DFT results

Li-Ta-Co-Ga compound LiTaCoGa [F-43m], (110)-oriented surface, 4.1 Å slab | PBEsol+DMFT | electronic heat capacity coefficient γ: 13.800 mJ/(mol K²)
Ti-Au-In compound TiAuIn2 [P4/mmm], -3.6% [001] uniaxial strain, lateral dimensions fixed | PBEsol+DMFT | electronic heat capacity coefficient γ: 5.612 mJ/(mol K²)